We ran DFT-r2SCAN on monoclinic Na6SiWO8 in No. 3 ((100)-plane biaxial strain: -0.5%) (remark: doubtful) and found that its hole effective mass (harmonic mean over directions) is 3.200 m₀.

We ran DFT-PBEsol on trigonal YScGaN3 in No. 156 and found that its hole effective mass (harmonic mean over directions) is 0.618 m₀, its G_VRH is 81.16 GPa, its Young's modulus E in the Hill approximation is 213.9 GPa, its stiffness matrix element C11 is 348.5 GPa and its stiffness matrix element C12 is 140.5 GPa.

When rock salt KCl is calculated with DFT-PBE, the hole effective mass (harmonic mean over directions) is 1.789 m₀.

When luzonite Ga3AlAs4 is calculated with DFT-PBEsol, the hole effective mass (harmonic mean over directions) is 0.114 m₀.

When tausonite (SrTiO3) is calculated with DFT-PBE (remark: doubtful), the hole effective mass (harmonic mean over directions) is 1.186 m₀.

We ran WC on rhombohedral ScIn2AlO6 in No. 146 (remark: doubtful) and found that its hole effective mass (harmonic mean over directions) is 2.439 m₀.

We ran DFT-PBE on SrGaSiH in P3m1 (-1% biaxial strain in the (0001) plane) and found that its hole effective mass (harmonic mean over directions) is 0.557 m₀, its strain energy is 2.242 meV/atom and its mean in-plane normal stress in the tension-positive convention is -1.675 GPa.

When rock-salt LiCl in Fm-3m is calculated with DFT-r2SCAN (remark: doubtful), the hole effective mass (harmonic mean over directions) is 1.144 m₀.

When α-GeTe is calculated with DFT-r2SCAN, the hole effective mass (harmonic mean over directions) is 0.186 m₀. When it is measured, the hole mass is 0.3 m_e (2e+20 carriers per cm³, density-of-states).

We ran GLLB-SC on CuCl in F-43m (on the lattice of CuBr) and found that its hole effective mass (harmonic mean over directions) is 1.136 m₀. Experiment gives unstrained CuCl (F-43m) a hole mass of 2 m_e (from emission band temperature shift, exciton-electron collision emission).

When trigonal Lu2InN3 in No. 164 is calculated with DFT-PBEsol, the hole effective mass (harmonic mean over directions) is 0.395 m₀, the G_VRH is 110.4 GPa, the Young's modulus E in the Hill approximation is 275.8 GPa, the stiffness matrix element C11 is 360.3 GPa and the stiffness matrix element C12 is 103.6 GPa.

We ran DFT-r2SCAN on diamond (C) ((001)-plane biaxial strain: +1.6%) and found that its hole effective mass (harmonic mean over directions) is 0.313 m₀, its strain energy is 9.772 meV/atom and its mean in-plane normal stress in the tension-positive convention is 18.18 GPa. In experiments on unstrained C (diamond, Fd-3m), the hole mass is 0.75 m_e (Hall effective mass).

When orthorhombic Cd3SeTe2 in No. 44 is calculated with DFT (LDA), the hole effective mass (harmonic mean over directions) is 0.128 m₀.

When ZnAlInSe4 in I-4 is calculated with DFT (LDA), the hole effective mass (harmonic mean over directions) is 0.283 m₀ and the mixing energy relative to ZnIn2Se4 and ZnAl2Se4 in the I-4 structure is 0.681 meV/atom.

When monoclinic YSc2B3N6 in No. 5 is calculated with DFT-PBEsol (remark: doubtful), the hole effective mass (harmonic mean over directions) is 2.027 m₀.

We ran DFT-PBEsol on tetragonal BAlP2 in No. 115 and found that its hole effective mass (harmonic mean over directions) is 0.345 m₀.

We ran DFT-r2SCAN on CaCN2 in R-3m and found that its hole effective mass (harmonic mean over directions) is 0.871 m₀.

We ran GLLB-SC on wurtzite ZnSe in No. 186 and found that its hole effective mass (harmonic mean over directions) is 0.301 m₀. Measurements on ZnSe (F-43m) find a hole mass of 0.6 m_e (density-of-states).

When WMoS2Te2 in P3m1 is calculated with PBE+rVV10L, the hole effective mass (harmonic mean over directions) is 0.971 m₀.

We ran DFT-r2SCAN on trigonal YAl3Ga2N6 in No. 156 and found that its hole effective mass (harmonic mean over directions) is 0.582 m₀.

When LuInGa2O6 in P-3m1 is calculated with LAK, the hole effective mass (harmonic mean over directions) is 2.124 m₀.

When K2MgI4 in I4/mmm is calculated with optB88-vdW, the hole effective mass (harmonic mean over directions) is 1.171 m₀, the stiffness matrix element C11 is 36.79 GPa, the stiffness matrix element C12 is 8.90 GPa, the stiffness matrix element C13 is 12.57 GPa and the stiffness matrix element C33 is 35.51 GPa.

We ran DFT-PBE on antifluorite Na2Te and found that its hole effective mass (harmonic mean over directions) is 0.649 m₀.

When hexagonal WMoS2Se2 in No. 187 is calculated with GFN1-xTB (tight binding), the hole effective mass (harmonic mean over directions) is 1.047 m₀, the G_VRH is 30.16 GPa, the Young's modulus E in the Hill approximation is 76.33 GPa, the stiffness matrix element C11 is 166.8 GPa and the stiffness matrix element C12 is 31.83 GPa.